Simulation summary

We ran DFT-r2SCAN on the molybdenum chromium arsenide MoCrAs2 in Imm2 and found that its formation enthalpy is -0.21 eV atom⁻¹. When the cobalt scandium bromide CoSc7Br12 in R-3 is calculated with HSE06 + spin-orbit coupling (remark: The electrons are so heavy that they may hop rather than move in bands, which the calculation assumes), the intrinsic σ/τ at 300 K is 3.4e-05 ×10¹⁸ per Ω m s, the intrinsic σ/τ at 600 K is 0.025 ×10¹⁸ per Ω m s and the intrinsic σ/τ at 900 K is 0.22 ×10¹⁸ per Ω m s. We ran r2SCAN+rVV10 on the lithium cerium bismuth sulfide LiCeBiS4 in Imma and found that its electron DOS mass m_de is 31 m_0, its CB effective density of states at 300 K is 4.3e+21 cm^-3, its energy offset of the second conduction band from the first is 0.00 eV, its effective mass of holes is 1.3 m_0, its m_dh* is 2.6 m_0 and its N_v at 300 K is 1e+20 cm^-3. When SrSiN2 in P21/c is calculated with DFT-r2SCAN, the bulk elastic modulus is 110 GPa.